Calculated properties

compound & space group & functional & result \\
\hline
Mn3InC & Pm-3m & r²SCAN & volume of the unit cell 68.15 Å³; number of formula units Z 1 \\
AlB3P4 & P-43m & PET-MAD-S 1.6 (machine-learned potential) & volume of the unit cell 110.1 Å³; number of atoms in the cell 8; volume per atom 13.76 Å³ \\
Ba8Ag7InTe8F8 & I-4m2 & r2SCAN+rVV10 & volume of the unit cell 1613 Å³; number of formula units Z 2 \\
Y6Al2N & Fm-3m & r²SCAN & volume of the unit cell 885.8 Å³; number of formula units Z 4 \\